Computed values

- CsNdIr$_4$Si$_4$ [P4mm, #99]: DFT-r2SCAN volume of the unit cell 209.4 Å³, number of atoms in the cell 10, volume per atom 20.94 Å³
- antiperovskite Ba$_3$SnO: WC volume of the unit cell (Z = 1) 158.3 Å³, volume per atom 31.66 Å³
- SrRh$_2$Zn$_9$ [I4$_1$/amd, #141]: DFT-r2SCAN volume of the unit cell (Z = 4) 768.0 Å³
- BaSrS2O8 [R-3]: DFT-PBEsol volume of the unit cell (hexagonal axes) 518.0 Å³, number of formula units Z 3
- Ba$_3$V$_2$O$_8$ [R$\bar{3}$m, #166]: r²SCAN+rVV10 volume of the unit cell (hexagonal axes) 609.2 Å³, number of formula units Z 3
- Al2AsSb [P-4m2]: DFT-r2SCAN volume of the unit cell 104.3 Å³, number of formula units Z 1
- LiAgZn4Al2O8 [Pc, No. 7]: DFT-r2SCAN volume of the unit cell 371.5 Å³, number of formula units Z 2, volume per atom 11.61 Å³
- LaAsTe$_3$ [P2$_1$/m, #11]: DFT-PBE volume of the unit cell 312.2 Å³, number of formula units Z 2, volume per atom 31.22 Å³